Computed values

PET-OMAD-S (machine-learned potential) gives CaNa2Se2 (P-3m1, trigonal) a cell volume of 126.3 Å³ and a number of formula units Z of 1.
r2SCAN meta-GGA gives Al2B12H12 (Fm-3) a unit cell volume (Z = 4) of 1144 Å³ and a volume per atom of 11.00 Å³.
MACE-MPA-0 (machine-learned potential) predicts that Sc3Os3Ge2Si (P-62m) has a unit cell volume (Z = 1) of 144.0 Å³.
SevenNet-l3i5 (machine-learned potential) gives Ca6CoNiTi2O12 (R32, rhombohedral) a unit cell volume (hexagonal axes) of 813.5 Å³, a number of atoms in the cell of 66 and a volume per atom of 12.33 Å³.
GFN1-xTB (tight binding) gives MoSeS (Pm, monoclinic) (remark: doubtful: it relaxed to a cell whose proportions differ from the given one's by over 8%) a cell volume (Z = 2) of 113.7 Å³.
r2SCAN meta-GGA predicts that LaMn2Ni3 (P6/mmm, hexagonal) has a volume of the unit cell (Z = 1) of 93.78 Å³.
r2SCAN meta-GGA gives BaSrTe2 (R3m, rhombohedral) a unit cell volume (hexagonal axes, 12 atoms) of 490.8 Å³.
SCAN predicts that Cd5HgS6 (Pm, monoclinic) has a unit cell volume of 303.4 Å³ and a number of atoms in the cell of 12.
r2SCAN meta-GGA gives CSi3 (P3m1, trigonal) a cell volume V of 58.88 Å³ and a number of formula units Z of 1.
r2SCAN meta-GGA predicts that NiAl2 (Fm-3m, cubic) has a unit cell volume (12 atoms) of 179.3 Å³ and a volume per atom of 14.94 Å³.
GFN1-xTB (tight binding) gives Si5Ge3 (P-43m, cubic) a unit cell volume of 182.7 Å³ and a number of atoms in the cell of 8.
r2SCAN meta-GGA predicts that WTaMoCo5 (Cm, monoclinic) has a unit cell volume (16 atoms) of 196.4 Å³.